Crystal & Space group & Functional & Result \\
\hline
CSc$_3$Si & Pm$\bar{3}$m, no. 221 & r2SCAN meta-GGA & shear modulus 94 GPa; Young's modulus 222 GPa \\
In$_2$Sr$_2$Zn & C2/m, no. 12 & r2SCAN meta-GGA & permittivity at 633 nm (ε1) -5.8; permittivity at 633 nm (ε2) 16 \\
C$_{28}$H$_{18}$Eu$_2$N$_4$O$_{16}$S$_2$ & P$\bar{1}$, no. 2 & r²SCAN+rVV10 & elastic constant (C44) 8.9 GPa; elastic constant (C55) 7.8 GPa; elastic constant (C66) 24.4 GPa; elastic constant (C14) -6.4 GPa; elastic constant (C15) 3.6 GPa; elastic constant (C16) 1.9 GPa \\
Al$_5$H$_9$ & I4mm, no. 107 & rev-vdW-DF2 & volume 17.9 Å³ per atom \\